{"compound": "Sr2NiSi2", "space_group": "C2/m", "method": "DFT (r2SCAN)", "electric field gradient (EFG) V_zz at nickel nuclei [×10²¹ V/m²]": -1.83, "quadrupole asymmetry parameter for nickel": 0.17, "modulus of the nickel nuclear quadrupole coupling e²Qq/h [MHz]": 7.18, "highest-frequency Ni NQR line [MHz]": 3.61}
{"compound": "CeAc2CoO6", "space_group": "P21/c", "method": "r2SCAN+U", "electric field gradient (EFG) V_zz at cobalt nuclei [×10²¹ V/m²]": 9.43, "quadrupole asymmetry parameter for cobalt": 0.38, "modulus of the cobalt nuclear quadrupole coupling e²Qq/h [MHz]": 95.7, "highest-frequency Co NQR line [MHz]": 20.2, "electric field gradient (EFG) V_zz at actinium nuclei [×10²¹ V/m²]": -27.1, "quadrupole asymmetry parameter for actinium": 0.33}
{"compound": "KCrVCl6", "space_group": "P-31c, trigonal", "method": "r2SCAN+U+rVV10", "electric field gradient (EFG) V_zz at chlorine nuclei [×10²¹ V/m²]": -9.89, "quadrupole asymmetry parameter for chlorine": 0.96, "modulus of the chlorine nuclear quadrupole coupling e²Qq/h [MHz]": 19.5, "highest-frequency Cl NQR line [MHz]": 11.2}
{"compound": "SrLaAgTe3", "space_group": "Cmcm, orthorhombic", "method": "r2SCAN+rVV10", "electric field gradient (EFG) V_zz at lanthanum nuclei [×10²¹ V/m²]": 2.03, "quadrupole asymmetry parameter for lanthanum": 0.26, "modulus of the lanthanum nuclear quadrupole coupling e²Qq/h [MHz]": 10.1, "highest-frequency La NQR line [MHz]": 2.16}
{"compound": "YbTaF7", "space_group": "P21/m, monoclinic", "method": "DFT (r2SCAN)", "electric field gradient (EFG) V_zz at tantalum nuclei [×10²¹ V/m²]": -6.63, "quadrupole asymmetry parameter for tantalum": 0.44, "modulus of the tantalum nuclear quadrupole coupling e²Qq/h [MHz]": 508, "highest-frequency Ta NQR line [MHz]": 107}
{"compound": "YMg14Ni", "space_group": "Amm2, orthorhombic", "method": "DFT (r2SCAN)", "electric field gradient (EFG) V_zz at yttrium nuclei [×10²¹ V/m²]": 3.71, "quadrupole asymmetry parameter for yttrium": 0.80, "electric field gradient (EFG) V_zz at nickel nuclei [×10²¹ V/m²]": -0.79, "quadrupole asymmetry parameter for nickel": 0.44, "modulus of the nickel nuclear quadrupole coupling e²Qq/h [MHz]": 3.08, "highest-frequency Ni NQR line [MHz]": 1.59}
{"compound": "LiAgUCl6", "space_group": "P-31c, trigonal", "method": "r2SCAN+U", "electric field gradient (EFG) V_zz at lithium nuclei [×10²¹ V/m²]": -0.015, "quadrupole asymmetry parameter for lithium": 0.00, "modulus of the lithium nuclear quadrupole coupling e²Qq/h [MHz]": 0.015, "highest-frequency Li NQR line [MHz]": 0.007, "electric field gradient (EFG) V_zz at silver nuclei [×10²¹ V/m²]": -0.28, "quadrupole asymmetry parameter for silver": 0.00}
{"compound": "K4CdAs2", "space_group": "R-3m, rhombohedral", "method": "r2SCAN+rVV10", "electric field gradient (EFG) V_zz at cadmium nuclei [×10²¹ V/m²]": -30.5, "quadrupole asymmetry parameter for cadmium": 0.00, "electric field gradient (EFG) V_zz at arsenic nuclei [×10²¹ V/m²]": 11.0, "quadrupole asymmetry parameter for arsenic": 0.00, "modulus of the arsenic nuclear quadrupole coupling e²Qq/h [MHz]": 82.5, "highest-frequency As NQR line [MHz]": 41.3}
{"compound": "TiNF", "space_group": "P4/nmm, tetragonal", "method": "DFT (r2SCAN)", "electric field gradient (EFG) V_zz at titanium nuclei [×10²¹ V/m²]": 3.03, "quadrupole asymmetry parameter for titanium": 0.00, "modulus of the titanium nuclear quadrupole coupling e²Qq/h [MHz]": 18.1, "highest-frequency Ti NQR line [MHz]": 3.88, "electric field gradient (EFG) V_zz at nitrogen nuclei [×10²¹ V/m²]": -1.70, "quadrupole asymmetry parameter for nitrogen": 0.00}
{"compound": "Ca4As2N", "space_group": "I4/mmm, tetragonal", "method": "DFT (r2SCAN)", "electric field gradient (EFG) V_zz at arsenic nuclei [×10²¹ V/m²]": -2.42, "quadrupole asymmetry parameter for arsenic": 0.00, "modulus of the arsenic nuclear quadrupole coupling e²Qq/h [MHz]": 18.2, "highest-frequency As NQR line [MHz]": 9.08, "electric field gradient (EFG) V_zz at nitrogen nuclei [×10²¹ V/m²]": 1.46, "quadrupole asymmetry parameter for nitrogen": 0.00}
{"compound": "Y8SiTe4S3", "space_group": "R-3m, rhombohedral", "method": "r2SCAN+rVV10", "electric field gradient (EFG) V_zz at silicon nuclei [×10²¹ V/m²]": 0.07, "quadrupole asymmetry parameter for silicon": 0.00, "electric field gradient (EFG) V_zz at sulfur nuclei [×10²¹ V/m²]": 0.85, "quadrupole asymmetry parameter for sulfur": 0.42, "modulus of the sulfur nuclear quadrupole coupling e²Qq/h [MHz]": 1.42, "highest-frequency S NQR line [MHz]": 0.729}
{"compound": "Ba2CaPd4Ge3", "space_group": "P-4m2, tetragonal", "method": "DFT (r2SCAN)", "electric field gradient (EFG) V_zz at barium nuclei [×10²¹ V/m²]": -6.67, "quadrupole asymmetry parameter for barium": 0.11, "modulus of the barium nuclear quadrupole coupling e²Qq/h [MHz]": 38.1, "highest-frequency Ba NQR line [MHz]": 19.1, "electric field gradient (EFG) V_zz at calcium nuclei [×10²¹ V/m²]": 3.98, "quadrupole asymmetry parameter for calcium": 0.00}
{"compound": "La9InSn2", "space_group": "P4/mmm", "method": "DFT (r2SCAN)", "electric field gradient (EFG) V_zz at indium nuclei [×10²¹ V/m²]": -0.34, "quadrupole asymmetry parameter for indium": 0.00, "modulus of the indium nuclear quadrupole coupling e²Qq/h [MHz]": 6.35, "highest-frequency In NQR line [MHz]": 1.06, "electric field gradient (EFG) V_zz at tin nuclei [×10²¹ V/m²]": 0.18, "quadrupole asymmetry parameter for tin": 0.00}
{"compound": "MgRh2Sn", "space_group": "P4/mmm", "method": "DFT (r2SCAN)", "electric field gradient (EFG) V_zz at magnesium nuclei [×10²¹ V/m²]": -0.68, "quadrupole asymmetry parameter for magnesium": 0.00, "modulus of the magnesium nuclear quadrupole coupling e²Qq/h [MHz]": 3.29, "highest-frequency Mg NQR line [MHz]": 0.986, "electric field gradient (EFG) V_zz at rhodium nuclei [×10²¹ V/m²]": 2.83, "quadrupole asymmetry parameter for rhodium": 0.54}
{"compound": "Li12Mg3Si4", "space_group": "I-43d", "method": "DFT (r2SCAN)", "electric field gradient (EFG) V_zz at lithium nuclei [×10²¹ V/m²]": 0.10, "quadrupole asymmetry parameter for lithium": 0.47, "modulus of the lithium nuclear quadrupole coupling e²Qq/h [MHz]": 0.092, "highest-frequency Li NQR line [MHz]": 0.048, "electric field gradient (EFG) V_zz at magnesium nuclei [×10²¹ V/m²]": -0.52, "quadrupole asymmetry parameter for magnesium": 0.00}
{"compound": "Sr2Pd5Sb3", "space_group": "Ibam", "method": "DFT (r2SCAN)", "electric field gradient (EFG) V_zz at strontium nuclei [×10²¹ V/m²]": -2.31, "quadrupole asymmetry parameter for strontium": 0.25, "modulus of the strontium nuclear quadrupole coupling e²Qq/h [MHz]": 17.0, "highest-frequency Sr NQR line [MHz]": 2.83}